DFT results

Formula, Space group, Theory, Result
Cd2 Mg1 Np1 O6, P2₁/c, r2SCAN+U, average Bader volume per Mg atom 4.7 Å³; average Bader volume per Cd atom 14.1 Å³; average Bader volume per Np atom 13.5 Å³; average Bader volume per O atom 12.8 Å³
O3 Se1 Sr1, P2₁/c, r2SCAN meta-GGA, average Bader volume per Sr atom 16.9 Å³; average Bader volume per Se atom 15.4 Å³; average Bader volume per O atom 15.9 Å³